DFT results

Tl5Br2F3 [C2/m] / r2SCAN+rVV10 / energy above the convex hull 42 meV atom⁻¹ / cohesion energy 3.21 eV/atom / mass density 8.02 g/cc / ΔHf (incl. SOC) -1.387 eV/atom
ReTlKCl6 [P-31c] / r2SCAN+rVV10 / energy above the convex hull 91 meV atom⁻¹ / cohesion energy 3.43 eV/atom / mass density 3.96 g/cc / ΔHf (incl. SOC) -1.278 eV/atom
SrAg2ScF8 [P-1] / r²SCAN / energy above the convex hull 63 meV atom⁻¹ / cohesion energy 4.51 eV/atom / mass density 4.89 g/cc
CsHoSnCl6 [P312] / r2SCAN+rVV10 (remark: 4f levels left out) / energy above the convex hull 62 meV atom⁻¹ / mass density 3.22 g/cc / ΔHf (incl. SOC) -2.117 eV/atom